Compound; Symmetry; System; Functional; Result
monoclinic C8H18N2O4; No. 12; at 1 GPa; PET-OMat-S+D3(BJ) (machine-learned potential); frequency of the lowest Γ-point optical mode (negative values denote imaginary frequencies) -106.4 cm-1
trigonal Ba3NiO9Sn2; No. 164; 300 K; r2SCAN+U; "a-axis phonon thermal conductivity κ_ph 3.8 W/m·K; LTC along the b-axis 3.8 W/m·K; κ_L along c 3.2 W/m·K"
orthorhombic BaLa3Se4; No. 65; -; r2SCAN+rVV10; "n(Ba 5p) per atom summed over filled states 6.0; mean energy of the filled barium 5p states measured from the Fermi level -14.08 eV; n(La 5d) per atom summed over filled states 2.1; n(La 4f) per atom summed over filled states 0.2; mean energy of the filled lanthanum 4f states measured from the Fermi level -2.42 eV; n(Se 4p) per atom summed over filled states 4.7"
tetragonal CCoRu2Y; No. 123; 99Ru Mössbauer spectrum; DFT-r2SCAN; "Ru isomer shift relative to Ru metal -0.32 mm/s; electric quadrupole interaction parameter eQV_zz for ruthenium 0.51 mm/s; principal EFG component V_zz at the Ru site 6.55 ×10²¹ V/m²; η of the EFG at Ru 0.78"
monoclinic Bi3FeO7; No. 4; (100) slab, 2 Bi termination above O, from the bulk band edges; r2SCAN+U; valence band maximum below the vacuum level 4.85 eV
Ag2Ga2STe3; C2; -; PET-MAD-S 1.6 (machine-learned potential); volume per atom 28.2 A^3/atom
monoclinic Mg4PdPt; No. 12; -; DFT-r2SCAN; "plasma energy ħω_p 6.62 eV; r.m.s. Fermi speed 9.52 ×10⁵ m/s; electrical resistivity times electron MFP 11.1 ×10⁻¹⁶ Ω m²; minimum unscreened plasma frequency 6.45 eV; ħω_p (max) 6.78 eV; ρ_0λ along the best axis 10.5 ×10⁻¹⁶ Ω m²"
monoclinic Cu2O5Se; No. 12; -; DFT-r2SCAN; magnetic moment per atom 0.00 μ_B/atom